First-principles data

1. LaScO3 (P21/m): MACE-MPA-0 (machine-learned potential) cell volume 162.7 Å³, number of formula units Z 2, volume per atom 16.27 Å³
2. ScOs2 (P63/mmc): rVV10 cell volume V 206.0 Å³, number of atoms in the cell 12
3. tetragonal MoSi$_2$: PBE0 unit cell volume (6 atoms) 79.32 Å³
4. C1 Ge8 Sn1 (R3m, No. 160): LDA volume of the conventional unit cell (hexagonal axes) 644.7 Å³, number of atoms in the cell 30
5. Ba2 Pt1 Rh3 Sb4 (P$\bar{4}$m2, No. 115): r2SCAN volume of the unit cell (Z = 1) 234.7 Å³
6. fresnoite-type Tl$_2$V$_3$O$_8$: r2SCAN+U unit-cell volume (26 atoms) 433.2 Å³
7. As4 Si1 Sn1 Zn2 (I$\bar{4}$2m, No. 121): PBEsol unit cell volume 368.2 Å³, number of atoms in the cell 16
8. Cl8 Mn1 Na2 Np1 (P2/m, No. 10): r2SCAN+U volume of the unit cell (Z = 1) 320.9 Å³
9. Er2 Ir1 Ru1 (Fm$\bar{3}$m, No. 225): r2SCAN conventional cell volume (Z = 4) 302.1 Å³
10. rhombohedral Sb2Se3 (R-3m): r2SCAN+D4 unit cell volume (hexagonal axes, 15 atoms) 410.7 Å³
11. B1 Co2 Ni1 (I$\bar{4}$, No. 82): r2SCAN unit-cell volume 294.7 Å³, number of atoms in the cell 32
12. Ga2 Se3 Te1 Tl2 (R3m, No. 160): r2SCAN+D3(BJ) unit-cell volume (hexagonal axes) 697.3 Å³, number of formula units Z 3, volume per atom 29.06 Å³